- ScHf2Cr9 in R-3m: DFT-r2SCAN theoretical density 8.595 g/cc, mean NN distance 2.501 Å, lattice parameter a 5.019 Å, c lattice constant 23.11 Å, average distance from the Cr site to its first coordination shell 2.445 Å